- RhSbSe (P2_13, No. 198), Br substitutional on Se: HSE06 hybrid DFT (remark: further charges may be stable) trap level E_t − E_v (+1/0) 1.14 eV, donor ionization energy (+1/0) 0.05 eV
- V13Mo3 (Amm2, No. 38): r2SCAN meta-GGA PDOS(E_F) of vanadium 3d orbitals per eV per atom of V 1.31, PDOS(E_F) of molybdenum 4d orbitals per eV per atom of Mo 0.54
- MgCuP (F-43m, No. 216): r²SCAN+SOC spin-orbit split-off energy 0.035 eV, valence-band spin splitting 0.00 meV, conduction-band spin splitting 0.00 meV
- WFe2Ni (P4/mmm, No. 123), Co substitutional on Fe, sublattice concentration 1/16: SevenNet-l3i5 (machine-learned potential) substitution energy E_sub -0.1 eV
- IrIn2 (C2/m, No. 12), (001) in-plane biaxial strain of +4.5%, no out-of-plane cell relaxation: MACE-MPA-0 (machine-learned potential) strain energy 43.55 meV/atom, mean in-plane stress (negative in compression) 6.395 GPa
- 2H-tungsten diselenide, under +5.4% shear between [11-20] and [0001]: HSE12 theoretical band-gap energy 1.7 eV [experiment: WSe2 (P63/mmc): band gap = 1.2 eV (n-type)]
- PdTiO4 (I4_1md, No. 109), Pd interstitial: r²SCAN with HSE06 band edges (remark: further charges may be stable) zero-phonon energy for hole capture at a centre of charge +3 1.44 eV, reorganisation energy λ for hole capture by a centre of charge +3 0.46 eV, average phonon energy for hole capture in charge state +3 52 meV, Huang–Rhys factor S (lower bound, hole capture, q = +3) 8.8, classical barrier height E_b for nonradiative h⁺ capture at q = +3 0.53 eV, PL peak position for radiative hole capture by the +3 charge state 0.98 eV
- monoclinic calcium gallate, Li substitutional on Ca, Wyckoff position 4e (0.46, 0.24, 0.15), at the chemical potential limit most favorable to the defect: r²SCAN with HSE06 band edges formation energy at the VBM for charge state +3 1.26 eV, formation energy at the VBM for charge state +2 1.43 eV, formation energy at the VBM for charge state 0 2.80 eV, formation energy at the VBM for charge state -1 4.05 eV
- Rb2CdP2O7 (P2_1/c, No. 14): r2SCAN meta-GGA E_hull 0.0 meV/atom, cohesive energy E_c 4.76 eV/atom, ρ 3.63 g/cm^3
- K2S2O7 (C2/c): r2SCAN meta-GGA strongest IR peak position 1243 cm-1, integrated intensity of the strongest infrared absorption band 1264 km/mol, infrared intensity sum 4823 km/mol, highest polar LO phonon frequency 1343 cm-1
- C8H8ClNO2 (P21): r²SCAN+rVV10 first-neighbor distance r(H–N) 1.01 Å, first-neighbor distance r(C–H) 1.08 Å, first-neighbor distance r(C–O) 1.23 Å, first-neighbor distance r(C–N) 1.36 Å, closest C–C contact distance 1.37 Å, first-neighbor distance r(C–Cl) 1.74 Å
- BaCaSi (F-43m, No. 216), (110)-oriented surface: r²SCAN+rVV10 γ_surf 0.6 J/m2